Mg14ZnNiO16 (P4/mmm), at 300 K / r2SCAN+U / wavenumber below which vibrational modes carry 50% of the heat current: 70 cm^-1 / wavenumber below which vibrational modes carry 90% of the heat current: 330 cm^-1
gamma-Y2Si2O7, at 300 K / r²SCAN / wavenumber below which vibrational modes carry 50% of the heat current: 69 cm^-1 / wavenumber below which vibrational modes carry 90% of the heat current: 206 cm^-1
Mg6MnS8 (Fm-3m), at 600 K / r²SCAN / wavenumber below which vibrational modes carry 50% of the heat current: 82 cm^-1 / wavenumber below which vibrational modes carry 90% of the heat current: 235 cm^-1
MgNiTi2O6 (R3), at 300 K / r2SCAN+U / wavenumber below which vibrational modes carry 50% of the heat current: 83 cm^-1 / wavenumber below which vibrational modes carry 90% of the heat current: 182 cm^-1
Cd2Sn2As3P (C2), at 300 K / r2SCAN+rVV10 / wavenumber below which vibrational modes carry 50% of the heat current: 31 cm^-1 / wavenumber below which vibrational modes carry 90% of the heat current: 73 cm^-1
3R-MoSeS (R3m), at 600 K / r2SCAN+rVV10 / wavenumber below which vibrational modes carry 50% of the heat current: 84 cm^-1 / wavenumber below which vibrational modes carry 90% of the heat current: 146 cm^-1
V2O3 (P-1), at 600 K / r2SCAN+U / wavenumber below which vibrational modes carry 50% of the heat current: 101 cm^-1 / wavenumber below which vibrational modes carry 90% of the heat current: 292 cm^-1
BaGa(BO3)F2 (P63/m), at 600 K / r²SCAN / wavenumber below which vibrational modes carry 50% of the heat current: 56 cm^-1 / wavenumber below which vibrational modes carry 90% of the heat current: 258 cm^-1